Calculated properties

| crystal | space group | method | result |
|---|---|---|---|
| tetragonal Rb5AuF8 | I-4 | r²SCAN | mean Bader effective charge QB of Rb 0.89 e; mean Bader effective charge QB of Au 1.51 e; mean Bader effective charge QB of F -0.75 e |
| monoclinic K3Tl2NpS6 | C2/m | r²SCAN+rVV10 | mean Bader effective charge QB of K 0.80 e; mean Bader effective charge QB of Tl 0.90 e; mean Bader effective charge QB of Np 2.05 e; mean Bader effective charge QB of S -1.04 e |
| orthorhombic CsCdMoF6 | Imma | r²SCAN+U | mean Bader effective charge QB of Cs 0.95 e; mean Bader effective charge QB of Cd 1.51 e; mean Bader effective charge QB of Mo 2.17 e; mean Bader effective charge QB of F -0.77 e |
| monoclinic Na3Cd2AuO6 | C2/m | r²SCAN | mean Bader effective charge QB of Na 0.87 e; mean Bader effective charge QB of Cd 1.24 e; mean Bader effective charge QB of Au 1.62 e; mean Bader effective charge QB of O -1.12 e |
| Pt3Cu4 | Imm2 | r²SCAN | mean Bader effective charge QB of Pt -0.35 e; mean Bader effective charge QB of Cu 0.26 e |
| orthorhombic LaTaO4 | Pbca | r²SCAN | mean Bader effective charge QB of La 2.23 e; mean Bader effective charge QB of Ta 3.02 e; mean Bader effective charge QB of O -1.31 e |
| tetragonal CePaAsN2 | I4mm | r²SCAN | mean Bader effective charge QB of Ce 1.93 e; mean Bader effective charge QB of Pa 2.39 e; mean Bader effective charge QB of As -1.36 e; mean Bader effective charge QB of N -1.48 e |
| C15 CaAl2 | - | r²SCAN | mean Bader effective charge QB of Ca 1.27 e; mean Bader effective charge QB of Al -0.63 e |
| trigonal BaAg2(CO3)2 | P-3 | r²SCAN+rVV10 | mean Bader effective charge QB of Ag 0.68 e; mean Bader effective charge QB of Ba 1.67 e; mean Bader effective charge QB of C 2.33 e; mean Bader effective charge QB of O -1.28 e |
| Y3RuBi | P21/m | r²SCAN+rVV10 | mean Bader effective charge QB of Y 1.35 e; mean Bader effective charge QB of Ru -2.10 e; mean Bader effective charge QB of Bi -1.94 e |
| CsRbTl2Br4 | P2/m | r²SCAN+rVV10 | mean Bader effective charge QB of Cs 0.82 e; mean Bader effective charge QB of Rb 0.84 e; mean Bader effective charge QB of Tl 0.68 e; mean Bader effective charge QB of Br -0.75 e |
| monoclinic Co7(TeO3)4Br6 | C2/c | r²SCAN+U | mean Bader effective charge QB of Co 1.35 e; mean Bader effective charge QB of Te 2.33 e; mean Bader effective charge QB of Br -0.63 e; mean Bader effective charge QB of O -1.25 e |
| Na2CdCl4 | Pbam | r²SCAN | mean Bader effective charge QB of Na 0.89 e; mean Bader effective charge QB of Cd 1.23 e; mean Bader effective charge QB of Cl -0.75 e |
| monoclinic Pd8PtAs2 | C2/m | r²SCAN | mean Bader effective charge QB of Pd -0.03 e; mean Bader effective charge QB of Pt -0.29 e; mean Bader effective charge QB of As 0.25 e |
| triclinic Bi3Te2Cl10 | P-1 | r²SCAN+rVV10 | mean Bader effective charge QB of Bi 1.76 e; mean Bader effective charge QB of Te 0.39 e; mean Bader effective charge QB of Cl -0.60 e |
| BaPd2S4 | P21/m | r²SCAN | mean Bader effective charge QB of Ba 1.52 e; mean Bader effective charge QB of Pd 0.33 e; mean Bader effective charge QB of S -0.55 e |
| rhombohedral Cs2BaZn3F12 | R-3m | r²SCAN | mean Bader effective charge QB of Cs 0.95 e; mean Bader effective charge QB of Ba 1.75 e; mean Bader effective charge QB of Zn 1.68 e; mean Bader effective charge QB of F -0.72 e |
| tetragonal MgTi2Ir3 | P4/mmm | r²SCAN | mean Bader effective charge QB of Mg 1.61 e; mean Bader effective charge QB of Ti 1.60 e; mean Bader effective charge QB of Ir -1.60 e |
| C10H13NaO9 | P-1 | r²SCAN+rVV10 | mean Bader effective charge QB of Na 0.90 e; mean Bader effective charge QB of H 0.31 e; mean Bader effective charge QB of C 0.65 e; mean Bader effective charge QB of O -1.26 e |
| hexagonal Sc5MgAl3 | P63/mcm | r²SCAN | mean Bader effective charge QB of Sc 1.24 e; mean Bader effective charge QB of Al -2.45 e |
| monoclinic RbIF4 | C2/c | r²SCAN | mean Bader effective charge QB of Rb 0.93 e; mean Bader effective charge QB of I 1.89 e; mean Bader effective charge QB of F -0.70 e |
| monoclinic TlSrNbS4 | P21/m | r²SCAN+rVV10 | mean Bader effective charge QB of Tl 0.69 e; mean Bader effective charge QB of Sr 1.56 e; mean Bader effective charge QB of Nb 1.89 e; mean Bader effective charge QB of S -1.03 e |
| triclinic Sb2XeF16 | P-1 | r²SCAN+rVV10 | mean Bader effective charge QB of Sb 3.39 e; mean Bader effective charge QB of Xe 3.46 e; mean Bader effective charge QB of F -0.64 e |
| C15 Laves phase GdRu2 | Fd-3m | r²SCAN | mean Bader effective charge QB of Gd 1.44 e; mean Bader effective charge QB of Ru -0.72 e |
| tetragonal Pb3Ti2O7 | I4/mmm | r²SCAN | mean Bader effective charge QB of Pb 1.41 e; mean Bader effective charge QB of Ti 2.33 e; mean Bader effective charge QB of O -1.27 e |
| NbPd6Ag | P4/mmm | r²SCAN | mean Bader effective charge QB of Nb 1.58 e; mean Bader effective charge QB of Pd -0.28 e; mean Bader effective charge QB of Ag 0.10 e |
| tetragonal Zr2Ir2Au | P4/mbm | r²SCAN | mean Bader effective charge QB of Zr 1.77 e; mean Bader effective charge QB of Ir -1.47 e; mean Bader effective charge QB of Au -0.60 e |
| Rb2AgYCl6 | P21/c | r²SCAN+rVV10 | mean Bader effective charge QB of Rb 0.88 e; mean Bader effective charge QB of Ag 0.65 e; mean Bader effective charge QB of Y 2.16 e; mean Bader effective charge QB of Cl -0.76 e |
| trigonal Ti3VAl2C2 | P3m1 | r²SCAN | mean Bader effective charge QB of Ti 1.43 e; mean Bader effective charge QB of V 1.04 e; mean Bader effective charge QB of Al -0.68 e; mean Bader effective charge QB of C -1.98 e |
| Rb6CaCl8 | R-3 | r²SCAN+rVV10 | mean Bader effective charge QB of Rb 0.86 e; mean Bader effective charge QB of Ca 1.59 e; mean Bader effective charge QB of Cl -0.84 e |
| cubic Y12Ni6P | Im-3 | r²SCAN | mean Bader effective charge QB of Ni -1.90 e; mean Bader effective charge QB of P -2.10 e |
| Rh2BiSb | P-6m2 | r²SCAN | mean Bader effective charge QB of Rh -0.47 e; mean Bader effective charge QB of Bi 0.49 e; mean Bader effective charge QB of Sb 0.46 e |